Ti4MoCo3 [P4/mmm] by r2SCAN → modulus of elasticity in shear 65 GPa
BiFe2InO6 [R3], at 300 K by r²SCAN+U → phonon frequency below which 50% of the heat is carried 44 cm^-1, phonon frequency below which 90% of the heat is carried 138 cm^-1
Cd4Zn3S7 [Imm2], Sb substituting for S (site 4 of 7), 1 in 14 by HSE06 → calculated max. energy gap near E_F 1.120 eV, calculated E_LUMO − E_HOMO 0.000 eV
K2AuTaS4 [Fddd] by r²SCAN+rVV10 shifted to the HSE06 gap → refractive index along the a axis at 589 nm 2.48, refractive index along the b axis at 589 nm 2.33, refractive index at 589 nm for light polarized along c 2.27
KReCl6 [R-3] by rev-vdW-DF2 → total magnetic moment per atom 0.25 μB/atom
diamond-cubic Ge [Fd-3m], S on Ge's site next to a vacancy of Ge by HSE06 → (0/+) charge transition level above the VBM 0.02 eV, (0/+) charge transition level below the CBM 0.73 eV, (−/0) charge transition level above the VBM 0.27 eV, (−/0) charge transition level below the CBM 0.48 eV, (2−/−) charge transition level above the VBM 0.47 eV, (2−/−) charge transition level below the CBM 0.28 eV
K4Np3VS8 [R-3m] by r²SCAN+rVV10 → barycentre of the filled part of the V 3d band referenced to the Fermi energy -1.16 eV, S 3p orbital occupancy per atom 4.8, barycentre of the filled part of the S 3p band referenced to the Fermi energy -3.18 eV
Hf3ZrC2N2 [C2/m], (0 1 0)-oriented surface, 6.5 Å slab by r2SCAN → WF 3.27 eV